Computed values

MgTa2O6 (P42/mnm), interstitial Ta; HSE06; (0/−) defect level above the top of the valence band: 4.13 eV; (0/−) defect level below the bottom of the conduction band: 0.27 eV
FeSn3 (Cmce); r²SCAN; magnetic moment per atom: 0.56 μB/atom
SiSe2 (I4/mcm), B on Si's site, in the growth that favours it most; r2SCAN+rVV10 with HSE06 band edges; defect formation energy of the +1 charge state for E_F at the valence band edge: 1.66 eV; defect formation energy of the 0 charge state for E_F at the valence band edge: 1.04 eV; defect formation energy of the -1 charge state for E_F at the valence band edge: 1.99 eV
Mg3Fe2O7 (Cmc2_1), T/K = 600; r2SCAN+U; third-order force as a percentage of the second-order force for classical thermal displacements: 22; four-phonon scattering as a percentage of all scattering of heat-carrying phonons: 24; percentage of lattice thermal conductivity from wave-like tunnelling: 48
IrB3 (P6_3/mmc); r²SCAN; ε″ (interband, 3 eV): 6.7; ε″ (interband, 5 eV): 6.1
Ga7AlAs2Sb6 (R3m); r²SCAN; volume per atom: 27.4 Å³ per atom
Hf2CN (R-3m), interstitial B atom; r²SCAN (remark: with one N atom pushed out of its site); relaxation volume Ω_rel of an interstitial boron atom: 14.0 Å3
K3Ba2US6 (C2/m), T/K = 600; r2SCAN+rVV10; frequency below which phonons contribute 50% of κ_L in 100 nm grains: 41 cm-1; frequency below which phonons contribute 90% of κ_L in 100 nm grains: 226 cm-1
Y6Mn2In (Immm); r²SCAN; formation enthalpy: -0.15 eV atom⁻¹
CsHF (I4/mmm); r2SCAN + spin-orbit coupling; spin splitting of the valence band: 0.00 meV; valence-band spin-splitting coefficient α: 0.00 eV Å; conduction band spin-splitting energy: 0.00 meV; spin-splitting strength α in the conduction band: 0.00 eV Å
ZrPtPd2 (P4/mmm); PBEsol; formation enthalpy: -0.93 eV atom⁻¹
InGaZnO4 (P2/m), vacancy of Zn next to interstitial H, an ordered alloy; HSE06 (remark: the host may rearrange around v_Zn–H_i(+2); a lower state of v_Zn–H_i(+2) may be missing; the host may rearrange around v_Zn(+1); a lower state of v_Zn(+1) may be missing); binding energy E_b (energy cost of separating the pair) for p-type limit, E_F = E_v: 0.71 eV
In4Ga2As3Sb3 (P3m1), [1-100] axis strained uniaxially by +0.5%; PET-OMat-S (machine-learned potential); volume per atom: 31.2 Å³ per atom
SrIn2TiF8 (P2/m); r2SCAN+U+rVV10; electron effective mass m*: 3.50 mₑ
HfPd6Cu5 (Cmmm); r²SCAN; abs. cross section per particle volume (small sphere in water, 400–700 nm): 14 μm²/μm³; abs. cross section per particle volume (small sphere in water, 700–1350 nm): 5.1 μm²/μm³
CaLaIn2 (P4/mmm); r²SCAN; La NQCC (absolute value): 3.64 MHz; highest nuclear quadrupole resonance frequency of lanthanum: 0.780 MHz; V_zz(In): -0.76 ×10²¹ V/m²; EFG asymmetry parameter η at the In site: 0.00; In NQCC (absolute value): 14.2 MHz; highest nuclear quadrupole resonance frequency of indium: 2.37 MHz